{"formula": "Li2AgVCl6", "sg": "R3, rhombohedral", "xc": "r2SCAN+U", "E_hull [meV atom⁻¹]": 18, "crystal density [g/cm3]": 3.11}
{"formula": "Sc4AuGeC2", "sg": "P-6m2, hexagonal", "xc": "r²SCAN", "ωp [eV]": 3.45, "Fermi-surface rms average of vF [×10⁵ m/s]": 4.99, "ρ0λ product [×10⁻¹⁶ Ω m²]": 24.1, "minimum plasma frequency [eV]": 0.88, "Drude plasma energy (maximum over directions) [eV]": 4.18, "resistivity × MFP along the best axis [×10⁻¹⁶ Ω m²]": 16.7}
{"formula": "O1-nickel dioxide", "xc": "HSE06", "calculated direct gap Eg^dir [eV]": 2.73, "calculated band gap with SOC [eV]": 2.48}
{"formula": "Na5BiO5", "sg": "C2/m", "xc": "HSE06", "calculated electronic band gap [eV]": 2.46}
{"formula": "Ni3P(100) deposited on Au(100), lattice match 4", "xc": "r2SCAN+rVV10", "work of separation per unit area [J m-2]": 2.57, "d_min (film–substrate) [Å]": 2.47, "contact potential difference Φ(Ni3P) − Φ(Au) [eV]": -0.289}
{"formula": "KCu2NbSe4", "sg": "Ama2, orthorhombic", "case": "substitutional iron on the niobium site (Fe_Nb)", "xc": "r2SCAN+rVV10 with HSE06 band edges", "unpaired electron number in the q = +1 state": 2, "unpaired electron number in the q = 0 state": 3, "unpaired electron number in the q = -1 state": 4, "unpaired electron number in the q = -2 state": 5}
{"formula": "X1-lanthanum oxyorthosilicate", "case": "1s core orbital of oxygen", "xc": "HSE06", "EB measured from E_VBM [eV]": 526.74}
{"formula": "Rb3CeSc2S6", "sg": "C2/m, monoclinic", "xc": "r2SCAN+rVV10", "E_hull [meV atom⁻¹]": 22, "cohesive energy (E_coh) [eV atom⁻¹]": 4.85, "crystal density [g/cm3]": 3.63}
{"formula": "Ca3P2", "sg": "C2/m", "xc": "r2SCAN+rVV10", "elastic stiffness C44 [GPa]": 21.1, "elastic stiffness C55 [GPa]": 22.7, "elastic stiffness C66 [GPa]": 35.2, "elastic stiffness C15 [GPa]": 10.0, "elastic stiffness C25 [GPa]": 3.6, "elastic stiffness C35 [GPa]": -1.5}
{"formula": "HfTi2S4Se2", "sg": "P-3m1, trigonal", "xc": "r2SCAN+D3(BJ)", "frequency of the lowest Γ-point optical mode (negative values denote imaginary frequencies) [cm⁻¹]": 23.20}
{"formula": "Ba2La4CuPtO10", "sg": "Cmmm, orthorhombic", "xc": "r²SCAN", "heat of formation [eV atom⁻¹]": -2.89}
{"formula": "cubic cesium silver antimony bromide", "xc": "r2SCAN+rVV10", "energy separation between the two highest valence bands [eV]": 1.08}
{"formula": "C6H21Cl3N2", "sg": "P21, monoclinic", "xc": "r2SCAN+rVV10", "electron DOS effective mass [m0]": 0.88, "CB effective density of states at 300 K [cm⁻³]": 2.1e+19, "energy distance from the lowest conduction band to the next [eV]": 0.26, "hole effective mass mp* [m0]": 13, "density of states effective mass of holes [m0]": 9.9, "Nv at 300 K [cm⁻³]": 7.9e+20}
{"formula": "β-La2WO6", "case": "substitutional cobalt on the tungsten site (Co_W), site at 0.05 0.73 0.82, multiplicity 4, Wyckoff letter a", "xc": "r2SCAN with HSE06 band edges", "remark": "further charges may be stable", "unpaired electron number in the q = +2 state": 5, "unpaired electron number in the q = 0 state": 3, "unpaired electron number in the q = -1 state": 2, "unpaired electron number in the q = -4 state": 3}
{"formula": "glassy (PbO)0.14(TeO2)0.86", "xc": "r²SCAN", "remark": "a learned potential made the glass", "static dielectric constant": 23.417}
{"formula": "CuP4Se4I", "sg": "Cmce", "xc": "HSE06", "calculated electronic band gap [eV]": 2.48}
{"formula": "CuMg2AlSe4", "sg": "I-42m, tetragonal", "case": "electron transport", "xc": "HSE06 with spin–orbit coupling", "maximum power factor divided by relaxation time at 300 K [×10¹⁰ W/(m K² s)]": 1.7, "maximum power factor divided by relaxation time at 600 K [×10¹⁰ W/(m K² s)]": 4.8, "maximum power factor divided by relaxation time at 900 K [×10¹⁰ W/(m K² s)]": 9.6}
{"formula": "C14H12Br2CoO6", "sg": "C2/c, monoclinic", "xc": "r2SCAN+rVV10", "energy separation to the next valence band of the same spin [eV]": 0.00, "energy separation between the spin-up and spin-down valence-band maxima [eV]": 0.41}
{"formula": "Pr3WO6Cl3", "sg": "P63/m, hexagonal", "xc": "r²SCAN", "G-modulus [GPa]": 57.2, "Young modulus [GPa]": 145, "Poisson's ratio": 0.27, "crystal density [g/cm3]": 6.55, "B [GPa]": 105, "universal anisotropy": 0.14}
{"formula": "Ba2GaSbO6", "sg": "Fm-3m, cubic", "xc": "r²SCAN", "Fröhlich polaron constant α of conduction electrons": 1.04, "Eb (electron polaron) [meV]": 68, "e⁻ polaron eff. mass [m0]": 0.22, "hole Fröhlich coupling constant": 3.16, "binding energy of the hole polaron [meV]": 212, "polaron mass for holes [m0]": 3.7}
{"formula": "PrLuO3 perovskite", "xc": "r2SCANh", "crystal density [g/cm3]": 8.40, "energy above the lowest-energy combination of other phases [meV atom⁻¹]": -1}
{"formula": "cubic GeTe(110) deposited on SiO2(100) (P41212)", "xc": "r2SCAN+rVV10", "d_min (film–substrate) [Å]": 1.81}
{"formula": "Ag2PbSnCl6", "sg": "R3, rhombohedral", "xc": "LDA", "elastic stiffness c44 [GPa]": 5.72, "Γ-point frequency of the computational cell's topmost phonon branch [cm⁻¹]": 228.8, "Poisson's ratio (Hill)": 0.428, "polycrystalline longitudinal sound velocity [km/s]": 2.660, "aggregate shear-wave velocity VS [km/s]": 0.946, "θD from elastic constants [K]": 109.4}
{"formula": "BiIrS", "sg": "Pca21, orthorhombic", "xc": "r²SCAN", "G-modulus [GPa]": 82.6, "Young modulus [GPa]": 207, "Poisson's ratio": 0.25, "crystal density [g/cm3]": 12.1, "B [GPa]": 139, "universal anisotropy": 0.16, "observed": "BiIrS (pyrite type, P213): density 12.41 g/cm³ (298 K, ordered, X-ray density)"}
{"formula": "P21/m PbTi3O7(001) on F-43m BP(111)B", "xc": "r2SCAN+rVV10", "work of separation per unit area [J m-2]": 1.28, "d_min (film–substrate) [Å]": 1.36, "interfacial dipole [eV]": -1.59}
{"formula": "Rb2CaZnAs2", "sg": "Ibam, orthorhombic", "xc": "r2SCAN+rVV10", "avg. Bader charge (Rb) [e]": 0.72, "avg. Bader charge (Ca) [e]": 1.34, "avg. Bader charge (Zn) [e]": 0.45, "avg. Bader charge (As) [e]": -1.62}
{"formula": "CuGa2Al", "sg": "P21/m, monoclinic", "xc": "r²SCAN", "reflectivity at 450 nm [%]": 77, "reflectivity at 550 nm [%]": 75, "reflectivity at 633 nm [%]": 74, "reflectivity at 650 nm [%]": 73}
{"formula": "MgTi4O8", "sg": "F-43m, cubic", "xc": "PBEsol+DMFT at 600 K", "smaller of the magnetic-ion shares of the valence and conduction band edge states in DMFT, taken as 0 when no gap exists or a wide band sets it [%]": 0.00}
{"formula": "SmTa26C27", "sg": "Fm-3m, cubic", "xc": "r²SCAN", "remark": "4f moments left out", "magnetic moment [Bohr magnetons per atom]": 0.00}
{"formula": "LiVWS4", "sg": "Pmma", "xc": "HSE06", "calculated direct gap Eg^dir [eV]": 1.51, "calculated band gap with SOC [eV]": 1.17}
{"formula": "TaNiTe2", "sg": "Pmna, orthorhombic", "xc": "PBEsol+DMFT at 600 K with a fixed double counting, paramagnetic", "calculated paramagnetic-phase band gap from dynamical mean-field theory [eV]": 0.0, "effective mass enhancement from dynamical mean-field theory": 1.10, "DMFT-calculated electronic heat capacity coefficient per f.u. [mJ/(mol K²)]": 4.7, "largest DMFT instantaneous on-site magnetic moment (z component) [μB]": 0.98, "max. long-lived local moment mz (DMFT, PM phase) [μB]": 0.00}
{"formula": "La4Ni2Ga5", "sg": "P2/m, monoclinic", "xc": "r²SCAN", "absorptive part of the interband relative permittivity at 0.5 eV": 77, "absorptive part of the interband relative permittivity at 0.75 eV": 51, "absorptive part of the interband relative permittivity at 1 eV": 36, "absorptive part of the interband relative permittivity at 1.25 eV": 28, "absorptive part of the interband relative permittivity at 1.5 eV": 25, "absorptive part of the interband relative permittivity at 2 eV": 22}